r2SCAN+rVV10 gives a 2D form of Tl<sub>2</sub>ZrBr<sub>6</sub> (R-3) (1-layer slab) a cleaving energy of 0.26 J/m². DFT-HSE06 predicts that high-pressure cubic PdF<sub>2</sub> has a density of states within about 0.4 eV of the Fermi energy of 0.538 states/eV per atom. r2SCAN+rVV10 gives Sc(OH)I<sub>2</sub>·5H<sub>2</sub>O (P-1) a ΔE(VB1–VB2) of 0.24 eV. r2SCAN+rVV10 with HSE06 band edges gives cubic ruthenium monosilicide (110) covered by hexagonal PtSb (10-10) (remark: this method failed a lab check: a barrier's change between two metals on one substrate) a barrier height Φ<sub>Bn</sub> of 0.43 eV and a barrier height Φ<sub>Bp</sub> of 0.27 eV.